Calculated properties

[r²SCAN shifted to the HSE06 gap + SOC] TlBi(SeO₄)₂ in R3̄: direct absorption onset at α = 1 μm⁻¹ = 4.10 eV, computed offset of the absorption onset above the band gap = 0.01 eV, direct absorption onset at α = 10 μm⁻¹ = 4.38 eV, coefficient of direct absorption for 589 nm light = 0.00 per μm, η_max of an ideal 0.5 μm thick solar cell (direct transitions only) = 0.0 %
[r²SCAN+rVV10 shifted to the HSE06 gap] RbPbInCl6 in P-31c: direct absorption onset at α = 1 μm⁻¹ = 4.86 eV, computed offset of the absorption onset above the band gap = 0.16 eV, direct absorption onset at α = 10 μm⁻¹ = 4.91 eV, coefficient of direct absorption for 589 nm light = 0.00 per μm, η_max of an ideal 0.5 μm thick solar cell (direct transitions only) = 0.0 %
[r²SCAN+rVV10 shifted to the HSE06 gap] C2H12FFeN6O8S2 in C2/c: direct absorption onset at α = 1 μm⁻¹ = 3.40 eV, computed offset of the absorption onset above the band gap = 0.13 eV, direct absorption onset at α = 10 μm⁻¹ = 3.96 eV, coefficient of direct absorption for 589 nm light = 0.00 per μm, η_max of an ideal 0.5 μm thick solar cell (direct transitions only) = 1.7 %
[r²SCAN+U shifted to the HSE06 gap] AlVO₃ in Pnma: direct absorption onset at α = 1 μm⁻¹ = 3.43 eV, computed offset of the absorption onset above the band gap = 0.22 eV, direct absorption onset at α = 10 μm⁻¹ = 3.70 eV, coefficient of direct absorption for 589 nm light = 0.00 per μm, η_max of an ideal 0.5 μm thick solar cell (direct transitions only) = 1.5 %
[r²SCAN+rVV10 shifted to the HSE06 gap] C₃₀H₁₄CuF₈O₄ in P1̄: direct absorption onset at α = 1 μm⁻¹ = 4.08 eV, computed offset of the absorption onset above the band gap = 0.34 eV, direct absorption onset at α = 10 μm⁻¹ = 4.58 eV, coefficient of direct absorption for 589 nm light = 0.00 per μm, η_max of an ideal 0.5 μm thick solar cell (direct transitions only) = 0.0 %
[r²SCAN+rVV10 shifted to the HSE06 gap] Ca₃Ag₂Br₈ in C2/m: direct absorption onset at α = 1 μm⁻¹ = 4.42 eV, computed offset of the absorption onset above the band gap = 0.04 eV, direct absorption onset at α = 10 μm⁻¹ = 4.82 eV, coefficient of direct absorption for 589 nm light = 0.00 per μm, η_max of an ideal 0.5 μm thick solar cell (direct transitions only) = 0.0 %
[r²SCAN shifted to the HSE06 gap] Ca₂La₃Sb₃O₁₄ in R3̄m: direct absorption onset at α = 1 μm⁻¹ = 4.68 eV, computed offset of the absorption onset above the band gap = 0.39 eV, direct absorption onset at α = 10 μm⁻¹ = 5.39 eV, coefficient of direct absorption for 589 nm light = 0.00 per μm, η_max of an ideal 0.5 μm thick solar cell (direct transitions only) = 0.0 %
[r²SCAN+rVV10 shifted to the HSE06 gap] CsKGeSe2S in C2/m: direct absorption onset at α = 1 μm⁻¹ = 3.17 eV, computed offset of the absorption onset above the band gap = 0.36 eV, direct absorption onset at α = 10 μm⁻¹ = 3.75 eV, coefficient of direct absorption for 589 nm light = 0.00 per μm, η_max of an ideal 0.5 μm thick solar cell (direct transitions only) = 2.7 %
[r²SCAN+rVV10 shifted to the HSE06 gap] C6H24F2N12O10P2 in P1: direct absorption onset at α = 1 μm⁻¹ = 6.34 eV, computed offset of the absorption onset above the band gap = 0.04 eV, direct absorption onset at α = 10 μm⁻¹ = 6.51 eV, coefficient of direct absorption for 589 nm light = 0.00 per μm, η_max of an ideal 0.5 μm thick solar cell (direct transitions only) = 0.0 %
[r²SCAN shifted to the HSE06 gap] Li2YBiS4 in P2/m: direct absorption onset at α = 1 μm⁻¹ = 3.14 eV, computed offset of the absorption onset above the band gap = 0.50 eV, direct absorption onset at α = 10 μm⁻¹ = 3.65 eV, coefficient of direct absorption for 589 nm light = 0.00 per μm, η_max of an ideal 0.5 μm thick solar cell (direct transitions only) = 2.9 %
[r²SCAN+rVV10 shifted to the HSE06 gap] KScCl₄ in Pbcn: direct absorption onset at α = 1 μm⁻¹ = 5.64 eV, computed offset of the absorption onset above the band gap = 0.10 eV, direct absorption onset at α = 10 μm⁻¹ = 5.71 eV, coefficient of direct absorption for 589 nm light = 0.00 per μm, η_max of an ideal 0.5 μm thick solar cell (direct transitions only) = 0.0 %
[r²SCAN+rVV10 shifted to the HSE06 gap] KPbYBr₆ in P3̄1c: direct absorption onset at α = 1 μm⁻¹ = 5.13 eV, computed offset of the absorption onset above the band gap = 0.14 eV, direct absorption onset at α = 10 μm⁻¹ = 5.13 eV, coefficient of direct absorption for 589 nm light = 0.00 per μm, η_max of an ideal 0.5 μm thick solar cell (direct transitions only) = 0.0 %
[r²SCAN+rVV10 shifted to the HSE06 gap] C14H14N2NiO5S2 in P-1: direct absorption onset at α = 1 μm⁻¹ = 4.49 eV, computed offset of the absorption onset above the band gap = 0.30 eV, direct absorption onset at α = 10 μm⁻¹ = 4.73 eV, coefficient of direct absorption for 589 nm light = 0.00 per μm, η_max of an ideal 0.5 μm thick solar cell (direct transitions only) = 0.0 %
[r²SCAN+U shifted to the HSE06 gap] TlSrUBr₆ in P3̄1c: direct absorption onset at α = 1 μm⁻¹ = 3.04 eV, computed offset of the absorption onset above the band gap = 0.02 eV, direct absorption onset at α = 10 μm⁻¹ = 3.53 eV, coefficient of direct absorption for 589 nm light = 0.00 per μm, η_max of an ideal 0.5 μm thick solar cell (direct transitions only) = 4.0 %
[r²SCAN shifted to the HSE06 gap] KMoSbO₅ in P2₁/c: direct absorption onset at α = 1 μm⁻¹ = 4.49 eV, computed offset of the absorption onset above the band gap = 0.03 eV, direct absorption onset at α = 10 μm⁻¹ = 4.54 eV, coefficient of direct absorption for 589 nm light = 0.00 per μm, η_max of an ideal 0.5 μm thick solar cell (direct transitions only) = 0.0 %
[r²SCAN+U shifted to the HSE06 gap] CaTiF₅ in P2₁/c: direct absorption onset at α = 1 μm⁻¹ = 3.31 eV, computed offset of the absorption onset above the band gap = 0.02 eV, direct absorption onset at α = 10 μm⁻¹ = 8.05 eV, coefficient of direct absorption for 589 nm light = 0.00 per μm, η_max of an ideal 0.5 μm thick solar cell (direct transitions only) = 1.6 %
[r²SCAN shifted to the HSE06 gap] BaPuO₄(OH)·H₂O in P1̄: direct absorption onset at α = 1 μm⁻¹ = 3.80 eV, computed offset of the absorption onset above the band gap = 0.20 eV, direct absorption onset at α = 10 μm⁻¹ = 4.10 eV, coefficient of direct absorption for 589 nm light = 0.00 per μm, η_max of an ideal 0.5 μm thick solar cell (direct transitions only) = 0.3 %
[r²SCAN shifted to the HSE06 gap] ordered In₀.₅Al₀.₅F₃ in P3̄1c: direct absorption onset at α = 1 μm⁻¹ = 7.87 eV, computed offset of the absorption onset above the band gap = 0.30 eV, direct absorption onset at α = 10 μm⁻¹ = 8.23 eV, coefficient of direct absorption for 589 nm light = 0.00 per μm, η_max of an ideal 0.5 μm thick solar cell (direct transitions only) = 0.0 %
[r²SCAN shifted to the HSE06 gap] ScInTeO6 in P312: direct absorption onset at α = 1 μm⁻¹ = 4.63 eV, computed offset of the absorption onset above the band gap = 0.09 eV, direct absorption onset at α = 10 μm⁻¹ = 5.26 eV, coefficient of direct absorption for 589 nm light = 0.00 per μm, η_max of an ideal 0.5 μm thick solar cell (direct transitions only) = 0.0 %
[r²SCAN+rVV10 shifted to the HSE06 gap] C₁₃H₁₃CuKN₂O₃S in P1̄: direct absorption onset at α = 1 μm⁻¹ = 3.82 eV, computed offset of the absorption onset above the band gap = 0.76 eV, direct absorption onset at α = 10 μm⁻¹ = 3.99 eV, coefficient of direct absorption for 589 nm light = 0.00 per μm, η_max of an ideal 0.5 μm thick solar cell (direct transitions only) = 0.9 %
[r²SCAN+U+rVV10 shifted to the HSE06 gap] VF₄ in I4/mmm: direct absorption onset at α = 1 μm⁻¹ = 5.60 eV, computed offset of the absorption onset above the band gap = 1.75 eV, direct absorption onset at α = 10 μm⁻¹ = 5.64 eV, coefficient of direct absorption for 589 nm light = 0.00 per μm, η_max of an ideal 0.5 μm thick solar cell (direct transitions only) = 0.0 %
[r²SCAN shifted to the HSE06 gap] CaEu(CN₂)Br₂ in Cm: direct absorption onset at α = 1 μm⁻¹ = 3.42 eV, computed offset of the absorption onset above the band gap = 0.14 eV, direct absorption onset at α = 10 μm⁻¹ = 3.52 eV, coefficient of direct absorption for 589 nm light = 0.00 per μm, η_max of an ideal 0.5 μm thick solar cell (direct transitions only) = 1.6 %
[r²SCAN shifted to the HSE06 gap] Ca₂SiS₄ in P2₁/m: direct absorption onset at α = 1 μm⁻¹ = 4.38 eV, computed offset of the absorption onset above the band gap = 0.84 eV, direct absorption onset at α = 10 μm⁻¹ = 4.86 eV, coefficient of direct absorption for 589 nm light = 0.00 per μm, η_max of an ideal 0.5 μm thick solar cell (direct transitions only) = 0.0 %
[r²SCAN+rVV10 shifted to the HSE06 gap] CaYbI₄ in C2/m: direct absorption onset at α = 1 μm⁻¹ = 3.14 eV, computed offset of the absorption onset above the band gap = 0.04 eV, direct absorption onset at α = 10 μm⁻¹ = 3.33 eV, coefficient of direct absorption for 589 nm light = 0.00 per μm, η_max of an ideal 0.5 μm thick solar cell (direct transitions only) = 3.2 %